In3Al3NSb5 (P3m1); PET-MAD-S 1.6 (machine-learned potential); cell volume 345.8 Å³; number of formula units Z 1
CaRuSi (P4/nmm); DFT (PBE); cell volume (Z = 2) 121.6 Å³; volume per atom 20.26 Å³
La2PSb (P4/mmm); MACE-MPA-0 (machine-learned potential); cell volume 126.3 Å³; number of formula units Z 1
IF3 (iodine trifluoride) (Cmc21); DFT (LDA) (remark: doubtful); cell volume 250.0 Å³; number of atoms in the cell 16; volume per atom 15.63 Å³
BaAuZnIn (R3m); DFT (r2SCAN); cell volume (hexagonal axes) 333.8 Å³; number of formula units Z 3
SrGa6 (Pm-3m); DFT (LDA); cell volume 201.3 Å³; number of formula units Z 1; volume per atom 28.75 Å³
V (vanadium) (Im-3m); BEEF-vdW; cell volume (2 atoms) 27.00 Å³
TaVMoCu (F-43m); PET-OMat-S (machine-learned potential); cell volume 240.6 Å³; number of formula units Z 4; volume per atom 15.04 Å³
GaAl3N4 (P-43m); PBE+D3(BJ); cell volume 85.54 Å³; number of atoms in the cell 8
MgSnCl6 (P312); DFT (r2SCAN); cell volume (8 atoms) 185.8 Å³
CaHf3N (R-3m); DFT (r2SCAN); cell volume (hexagonal axes) 288.5 Å³; number of atoms in the cell 15; volume per atom 19.23 Å³
GaInAsSb (R3m); DFT (PBE); cell volume (hexagonal axes) 361.1 Å³; number of formula units Z 3